DFT results

Task: estimate the hybrid DFT (HSE06) result for C11H16O5 [P-1].
Answer: calculated least direct gap 5.11 eV and calculated band gap with spin-orbit coupling 5.09 eV

Q: What does r2SCAN+U+rVV10 give for Fe2PdCl6 [C2/c]?
A: The mean Bader basin volume (Fe) is 13.3 Å³, the mean Bader basin volume (Pd) is 17.4 Å³ and the mean Bader basin volume (Cl) is 28.4 Å³.

Task: estimate the DFT (r2SCAN) result for Sr2PdCu2 [C2/c].
Answer: reflectance (450 nm) 44 %, reflectance (550 nm) 47 %, reflectance (633 nm) 51 % and reflectance (650 nm) 52 %

Task: estimate the r2SCAN+SOC result for valence-band holes in KScO2 [R-3m].
Answer: Seebeck coefficient at 300 K (doping 1e+18 per cm³) 664 μV/K, Seebeck coefficient at 300 K (doping 1e+19 per cm³) 467 μV/K, Seebeck coefficient at 300 K (doping 1e+20 per cm³) 280 μV/K and Seebeck coefficient at 300 K (doping 1e+21 per cm³) 136 μV/K

Q: What does DFT (r2SCAN) give for Ca6Au5Zn [Immm]?
A: The reflectance (450 nm) is 40 %, the reflectance (550 nm) is 46 %, the reflectance (633 nm) is 71 % and the reflectance (650 nm) is 74 %.

Q: What does DFT (r2SCAN) give for ScRh3Zn2 [P-3m1]?
A: The states at the Fermi level per eV per atom of its element (Sc 3d) is 0.20, the states at the Fermi level per eV per atom of its element (Rh 4d) is 0.58 and the states at the Fermi level per eV per atom of its element (Zn 3d) is 0.017.

Q: What does DFT (r2SCAN) give for Ba3SrAg4 [Pm]?
A: The elastic constant (C11) is 33.3 GPa, the elastic constant (C12) is 19.2 GPa, the elastic constant (C13) is 15.8 GPa, the elastic constant (C22) is 43.5 GPa, the elastic constant (C23) is 20.7 GPa and the elastic constant (C33) is 38.5 GPa.

Task: estimate the r2SCAN+SOC result for CB electrons in Cu2HgSnS4 [Pmn21] (remark: The undoped crystal's own electrons and holes change the coefficient by 10 μV/K or more up to 10¹⁸ per cm³ at 300 K, up to 10¹⁹ at 600 K and up to 10¹⁹ at 900 K, and the second set's often at heavier doping and lower temperature too. Those values hang on the gap, and on giving electrons and holes the same relaxation time. r2SCAN usually makes a gap too narrow. HSE06 gives these bands a gap of 0.74 eV).
Answer: highest power factor over relaxation time (300 K) 0.73 ×10¹⁰ W/(m K² s), highest power factor over relaxation time (600 K) 2.6 ×10¹⁰ W/(m K² s) and highest power factor over relaxation time (900 K) 5.7 ×10¹⁰ W/(m K² s)

Q: What does r2SCAN+rVV10 give for HgZr2I4 [C2/m]?
A: The volume is 35.2 Å³/atom.

Task: estimate the DFT (r2SCAN) result for HgBe3S3Te [R3m].
Answer: energy of formation -0.78 eV/atom

Q: What does evGW0@r2SCAN give for Y2B2O4SeS [Cm]?
A: The calculated band gap is 4.80 eV.

Task: estimate the r2SCAN+SOC result for CdAl4Sb4S [R3m] (remark: The undoped crystal's own electrons and holes change the coefficient by 10 μV/K or more up to 10¹⁸ per cm³ at 900 K, and the second set's often at heavier doping and lower temperature too. Those values hang on the gap, and on giving electrons and holes the same relaxation time. r2SCAN usually makes a gap too narrow. HSE06 gives these bands a gap of 1.14 eV).
Answer: undoped conductivity over relaxation time (a, 600 K) 0.00083 ×10¹⁸ per Ω m s, undoped conductivity over relaxation time (a, 900 K) 0.021 ×10¹⁸ per Ω m s, undoped conductivity over relaxation time (c, 600 K) 0.00062 ×10¹⁸ per Ω m s and undoped conductivity over relaxation time (c, 900 K) 0.014 ×10¹⁸ per Ω m s

Task: estimate the DFT (r2SCAN) result for PbAlF5 [I4/m].
Answer: nearest neighbours (Al–F) 1.78 Å and nearest neighbours (Pb–F) 2.37 Å

Task: estimate the r2SCAN+D3(BJ) result for Hf2Zr2S5Te3 [Pm] (-2.4% uniaxial strain along [001]).
Answer: lattice constant a 6.497 Å, lattice constant b 3.743 Å, lattice constant c 12.71 Å, density 5.838 g/cm³, mean distance to the nearest neighbour 2.616 Å and shortest distance from Hf to its first shell of neighbours 2.506 Å

Q: What does DFT (r2SCAN) give for Ti5AgSb3 [P63/mcm]?
A: The net moment is 0.06 μB/atom.

Task: estimate the DFT (r2SCAN) result for CuMg2Nb2O8 [C2/c].
Answer: magnetisation 0.081 T